First-principles data

C6H13Cl2NO5 in P2_1, No. 4 by r2SCAN+rVV10 => unit cell volume 493.0 Å³, number of formula units Z 2
tetragonal BiOI in P4/nmm, No. 129 by PET-OMat-S+D3(BJ) (machine-learned potential) => cell volume (6 atoms) 144.7 Å³, volume per atom 24.12 Å³
GaAl2BN4 in P1 by DFT (PBE) (remark: doubtful: the cells may differ in a second way, such as a distortion that only some of them made, so their differences needn't come from the stated change) => unit cell volume (16 atoms) 162.2 Å³, volume per atom 10.14 Å³
HfOs2 Laves phase by DFT (PBEsol) => volume of the unit cell 195.1 Å³, number of atoms in the cell 12